Calculated properties

DFT (r2SCAN) predicts that hexagonal SrIn6Sn4 in P-6m2 has an Im ε_inter at ħω = 3 eV of 12 and an Im ε_inter at ħω = 5 eV of 2.4.
r2SCAN with spin–orbit coupling gives cubic NbMnCoAl in F-43m a SO split-off energy of 0.046 eV, a VB spin splitting of 0.00 meV, a linear-in-k valence-band spin-splitting parameter of 0.07 eV Å, a conduction-electron spin splitting of 0.00 meV and a spin-splitting coefficient α_CB of 0.07 eV Å.
r2SCAN with spin–orbit coupling gives holes in cubic Zn4TeSe3 in P-43m a thermoelectric power at 300 K and a carrier density of 1e+18 cm⁻³ of 484 μV/K, a thermoelectric power at 300 K and a carrier density of 1e+19 cm⁻³ of 289 μV/K, a thermoelectric power at 300 K and a carrier density of 1e+20 cm⁻³ of 120 μV/K and a thermoelectric power at 300 K and a carrier density of 1e+21 cm⁻³ of 39 μV/K.
r2SCAN+rVV10 with HSE06 band edges predicts that In substituting for Zn in tetragonal AgZn2AlTe4 in I-42m has a number of unpaired electrons per defect of charge +1 of 0.00, a number of unpaired electrons per defect of charge 0 of 1 and a number of unpaired electrons per defect of charge -1 of 0.00.
r2SCAN+rVV10 predicts that tetragonal Sn (100) on top of monoclinic MoO2 (010) has a work per unit area to separate the interface into two free surfaces of 0.829 J m-2, a minimum distance across the interface d_min of 2.16 angstrom and a Φ(Sn) − Φ(MoO2) of -1.96 eV.
r2SCAN+U gives tetragonal Li2TlCoO4 in I-42m a net magnetization of 0.50 T.
r2SCAN+rVV10 gives triclinic C14H24Cl2N4O10 in P-1 a band gap pressure coefficient of -52.3 meV/GPa, a theoretical volumetric deformation potential of the energy gap of 0.92 eV, a theoretical derivative of the smallest direct gap with respect to ln V of 1.14 eV and an inverse volume compressibility of 17.7 GPa.
r2SCAN+rVV10 gives orthorhombic ZrSnSe2S2 in Pmn21 a conduction-band effective mass along b of 0.32 mₑ, an effective mass of electrons along the crystallographic a axis of 0.47 mₑ and an electron effective mass along the c axis of 5.3 mₑ.